[HSEsol] Co2 Nb1 Si4 Ta1 in P4̄m2, tetragonal: calculated band gap = 0.00 eV